First-principles data

Crystal & Space group & System & measured & Functional & Calculated bandgap [eV] \\
\hline
Pd1 S4 Sn1 & C2/m & - & - & PBEsol+DMFT & 0.7 \\
Au8 Sb2 Sn1 & P-1 & - & - & hybrid DFT (HSE06) & 0.0 \\
Sr15In16GeO40 & P1 & - & - & r2SCANh & 2.2 \\
Ba1 Pd1 Sb2 & Cmcm & - & - & hybrid DFT (HSE06) & 0.0 \\
Rb2LiCrBr6 & P-3m1 & - & - & MS1 & 2.6 \\
In2 N4 Sc1 Y1 & P-42m & - & - & DFT-PBEsol & 0.8 \\
As1 Se2 & P2_1 & - & - & HSE06+D3(BJ) & 1.4 \\
Cu1 Sc1 Se2 & P2_1/c & - & - & hybrid DFT (HSE06) & 1.6 \\
Cr2 O7 Zn2 & Cm & - & - & hybrid DFT (HSE06) & 2.0 \\
CoIn(BO3)2 & R-3 & - & - & hybrid DFT (HSE06) & 4.3 \\
Al1 Co1 Li1 Nb1 & F-43m & - & - & DFT (r2SCAN) & 0.7 \\
MgHfPtZn & P42/mmc & - & - & HSE12s & 0.0 \\
B2 VRu & Pm-3m & +4.5% uniaxial strain along [111] & unstrained VRu (CsCl type, Pm-3m): band gap 0 eV (a metal, no gap) & GW (G₀W₀@PBEsol) & 0.0 \\
ordered InP0.8As0.2 & I-4m2 & - & - & mTASK & 1.6 \\
Fe5 K17 O16 & Cm & - & - & r2SCAN+U & 2.5 \\
NpNBr & R-3m & - & - & hybrid DFT (HSE06) & 1.8 \\